First-principles data

Calculations on the cubic FeCo (110)/cubic GaN (110) interface with r2SCAN+rVV10 yield a smallest cross-interface atomic separation of 1.92 Å and an interface dipole Δ of 0.478 eV.

Calculations on Mg3CoO4 (Cmmm) (at 300 K) with r2SCAN+U yield a force from third-order IFCs as % of that from second-order IFCs at classical thermal displacements of 13, a percentage contribution of four-phonon processes to the scattering of heat-carrying phonons of 7 and a tunnelling contribution as a percentage of thermal conductivity of 2.

With r2SCAN+U, we obtain for NpWO6 (#129) (remark: the magnetic order is undecided) a maximum local moment m_max of 0.77 Bohr magnetons, a Js of 0.00 T and an energy of the lowest non-ferromagnetic order relative to the ferromagnetic state of 0.0 meV per magnetic atom.

With DFT-LDA, we obtain for MgPtGa (#107) (remark: doubtful: it includes the strain energy of another functional's geometry) a ΔEf of -0.63 eV atom⁻¹.

Calculations on La3Mg5Ag2 (#127) with r2SCAN meta-GGA yield a Bader partial charge averaged over La sites of 0.99 e, a Bader partial charge averaged over Mg sites of 0.49 e and a Bader partial charge averaged over Ag sites of -2.72 e.

With r2SCAN+U, we obtain for Na3NiPd3O8 (#12) a separation of the two highest valence bands in the VBM spin channel of 0.05 eV.

With PET-OMat-S (machine-learned potential), we obtain for Ag2CuSn (#44) a min. optical phonon freq. at Γ (imag. as negative) of 81.03 cm^-1.

Calculations on Rh5Co (#123) (-1% uniaxial strain parallel to [001]) with MACE-MPA-0 (machine-learned potential) yield a strain energy per atom of 1.111 meV/atom and an axial stress under uniaxial loading (tensile positive) of -2.578 GPa.

With r2SCAN meta-GGA, we obtain for Ta-doped HfO2 glass (6 cation % Ta) (remark: a learned potential made the glass) a static relative permittivity εr of 20.0.

With HSE06 hybrid DFT, we obtain for KCdSbCl6(11-20) (#149) (10.3 Å thick film) a CBM depth below vacuum of 3.23 eV.

Calculations on Cs2CuBrCl6 (I4/mmm) with r2SCAN+rVV10 yield a hull distance of 0.0 meV/atom, an energy of cohesion of 2.81 eV atom⁻¹ and a ρ of 3.52 g/cm^3.

With r2SCAN+rVV10, we obtain for CuTe2Br (#14) a C11 of 63.9 GPa, a C12 of 22.6 GPa, a C13 of 12.9 GPa, a C22 of 25.7 GPa, a C23 of 14.6 GPa and a C33 of 30.1 GPa.

With r2SCAN meta-GGA, we obtain for Sc6WSb2 (#189) a dNN(Sc–W) of 2.74 Å and a dNN(Sc–Sb) of 2.97 Å.

Calculations on substitutional P on the S site in Li7Ba6Cu3MgGe4Si2S24 (#3) with r2SCAN meta-GGA yield a room-temperature linewidth of the acceptor emission band of 0.33 eV.

With r2SCAN+U, we obtain for MnPO4 (C2/c) a V/N of 11.6 A^3/atom.

Calculations on LiPa5Se8 (#82) with r2SCAN meta-GGA yield an EFG Vzz (Li) of 0.10 ×10²¹ V/m², an EFG asymmetry parameter η at the Li site of 0.00, an absolute value of eQV_zz/h at the lithium nucleus of 0.094 MHz and a highest Li NQR frequency of 0.047 MHz.

With r2SCAN meta-GGA, we obtain for the (20-1) surface of MoRu2 (C2/m) a surface formation energy of 2.49 J/m2.

With r2SCAN + spin-orbit coupling, we obtain for BiScTe3 (#160) (remark: The undoped crystal's own electrons and holes change the coefficient by 10 μV/K or more up to 10¹⁹ per cm³ at 300 K, up to 10¹⁹ at 600 K and up to 10²⁰ at 900 K, and the second set's often at heavier doping and lower temperature too. Those values hang on the gap, and on giving electrons and holes the same relaxation time. r2SCAN usually makes a gap too narrow. HSE06 gives these bands a gap of 0.02 eV) an intrinsic Seebeck coefficient at room temperature with DOS scattering of 32 uV/K and an intrinsic Seebeck coefficient at 600 K with DOS scattering of 24 uV/K.

Calculations on CaCoGe (#129) (under 6 GPa) with r2SCAN meta-GGA yield a DOS within ~0.2 eV of EF of 0.566 states/eV per atom.

Calculations on ZrRhP (#11) with r2SCAN meta-GGA yield a Zr 4d orbital occupancy per atom of 3.1, a mean energy of the filled zirconium 4d states measured from the Fermi level of -3.21 eV, a Rh 4d orbital occupancy per atom of 8.2, a mean energy of the filled rhodium 4d states measured from the Fermi level of -3.31 eV, a P 3p orbital occupancy per atom of 3.6 and a mean energy of the filled phosphorus 3p states measured from the Fermi level of -5.06 eV.

With r2SCAN meta-GGA, we obtain for Y3Pt2ZnIn3 (P-62m) a real dielectric function ε1(633 nm) of -6.2 and an imaginary part of the dielectric constant at a wavelength of 633 nm of 21.

With r2SCAN meta-GGA, we obtain for VMo2Si6 (#21) a C11 of 419 GPa, a C12 of 69.0 GPa, a C13 of 103 GPa, a C22 of 418 GPa, a C23 of 96.6 GPa and a C33 of 473 GPa.

With r2SCAN+U shifted to the HSE06 gap, we obtain for K3CeSb2O6 (P-3m1) an ordinary refractive index at 589 nm of 1.87 and a refractive index n in the crystallographic c direction at λ = 589 nm of 1.79.

With r2SCAN+U, we obtain for CaMo(PO4)2 (#12) a net magnetic moment μ of 0.00 Bohr magnetons per atom.